compound; space group; theory; result
MnSn₄Se₅; I4, tetragonal; r2SCAN+rVV10; "me* in the ab plane 0.30 m_e; electron effective mass along [001] 0.17 m_e"
rhombohedral dysprosium oxyfluoride; -; r2SCAN meta-GGA; me* in the ab plane 0.89 m_e
Cs4Rb3AgCl8; C2/m; r2SCAN+rVV10; "electron mass parallel to the b-axis 0.44 m_e; conduction-band effective mass at 7° from the c axis 0.45 m_e; me* at 7° from the (100) plane normal 0.52 m_e"
MgSnF4; C2; r2SCAN+rVV10; "electron mass parallel to the b-axis 0.62 m_e; electron effective mass along [001] 1.4 m_e"
TeO2; P-1; r2SCAN meta-GGA; "me* at 6° from [11̄1] 0.58 m_e; me* at 16° from [111] 1.2 m_e; me* at 19° from [101̄] 2.3 m_e"
K₄Pu₃SbS₈; R3̄m, rhombohedral; r2SCAN+rVV10; me* in the ab plane 7.9 m_e
RbTlBeBr4; P21/m; r2SCAN+rVV10; "electron mass parallel to the b-axis 1.2 m_e; me* at 15° from [101̄] 1.8 m_e; me* at 4° from [101] 2.3 m_e"
Cu2GeSe3; Cmc21; r2SCAN meta-GGA; "electron effective mass along [001] 0.050 m_e; electron mass parallel to the b-axis 0.090 m_e; me*[100] 0.092 m_e"
La₄Mn₅Si₄O₂₂; C2/m, monoclinic; r2SCAN+U; electron mass parallel to the b-axis 4.0 m_e
Li₅SbS; P4/mmm, tetragonal; r2SCAN meta-GGA; "me* in the ab plane 0.45 m_e; electron effective mass along [001] 0.50 m_e"
OsIBr₃; Cc, monoclinic; r2SCAN+rVV10; "effective mass of electrons along the ab-plane normal 2.4 m_e; electron mass parallel to the b-axis 4.5 m_e; me*[100] 14 m_e"
Y2CrVO8; F222; r2SCAN+U; "me*[100] 2.0 m_e; electron effective mass along [001] 2.5 m_e; electron mass parallel to the b-axis 5.4 m_e"
Cm(CN2)Cl; P21/m; r2SCAN meta-GGA; "conduction-band effective mass at 12° from the a axis 9.3 m_e; electron mass parallel to the b-axis 16 m_e; effective mass of electrons at an angle of 12° to the normal of the ab plane 38 m_e"
PZT 40/60; Pmm2, orthorhombic; r2SCAN meta-GGA; "me*[100] 1.1 m_e; electron mass parallel to the b-axis 13 m_e"
NdTb3S6; P21/m; r2SCAN meta-GGA; "electron mass parallel to the b-axis 0.42 m_e; effective mass of electrons at an angle of 4° to the normal of the ab plane 0.93 m_e; conduction-band effective mass at 4° from the a axis 1.7 m_e"
Mg3Co2O7; Cmc21; r2SCAN+U; "electron mass parallel to the b-axis 0.78 m_e; electron effective mass along [001] 0.93 m_e"
CsRbSnSe2S; C2/m; r2SCAN+rVV10; "me* at 11° from [101̄] 0.41 m_e; electron mass parallel to the b-axis 0.50 m_e; me* at 12° from [101] 0.70 m_e"
Ca₂ZnSb₂; Cmc2₁, orthorhombic; r2SCAN+rVV10; "me*[100] 0.13 m_e; electron effective mass along [001] 0.75 m_e; electron mass parallel to the b-axis 0.98 m_e"
chromium trioxide; Pmc2₁, orthorhombic; r2SCAN+rVV10; "me*[100] 0.81 m_e; electron mass parallel to the b-axis 3.9 m_e; electron effective mass along [001] 6.7 m_e"
NaLuTe₂; R3̄m, rhombohedral; r2SCAN+rVV10; "me* in the ab plane 0.38 m_e; electron effective mass along [001] 0.70 m_e"
Ba₃Fe₂O₅Te; P4/mmm, tetragonal; r2SCAN meta-GGA; me* in the ab plane 12 m_e
NaLiCaBr₄; Imma, orthorhombic; r2SCAN+rVV10; "me*[100] 0.62 m_e; electron mass parallel to the b-axis 0.63 m_e; electron effective mass along [001] 1.5 m_e"
C₁₈H₁₄MnN₈O₄; P1̄, triclinic; r2SCAN+rVV10; "me* at 9° from [11̄0] 2.0 m_e; me* at 8° from [110] 4.8 m_e"
Rb₂BaU₂S₇; I4/mmm, tetragonal; r2SCAN+rVV10; me* in the ab plane 4.8 m_e
Ag2TiSiO5; P4/nmm; r2SCAN meta-GGA; "me* in the ab plane 0.57 m_e; electron effective mass along [001] 0.54 m_e"
K2DySbTe4; P2/m; r2SCAN+rVV10; "electron mass parallel to the b-axis 0.15 m_e; conduction-band effective mass at 3° from the a axis 0.31 m_e; effective mass of electrons at an angle of 3° to the normal of the ab plane 0.63 m_e"
Sr₂Mn₃(HPO₄)₂(PO₄)₂; P2₁/c, monoclinic; r2SCAN+U; "me* at 9° from [101̄] 0.54 m_e; electron mass transverse to that direction 0.52 m_e"
Nd₃CuSnS₇; P6₃, hexagonal; r2SCAN meta-GGA; "me* in the ab plane 2.6 m_e; electron effective mass along [001] 0.51 m_e"
C₈H₂₀Br₂CoO₆; P1̄, triclinic; r2SCAN+rVV10; effective electron mass along a direction 5° from [010] 32 m_e
SrHoInCl6; P-31c; r2SCAN+rVV10; "me* in the ab plane 2.5 m_e; electron effective mass along [001] 0.98 m_e"
YAgS2; P3m1; r2SCAN meta-GGA; "me* in the ab plane 0.79 m_e; electron effective mass along [001] 1.9 m_e"
Ba2TbNbO6; I4/m; r2SCAN meta-GGA; "me* in the ab plane 1.0 m_e; electron effective mass along [001] 0.53 m_e"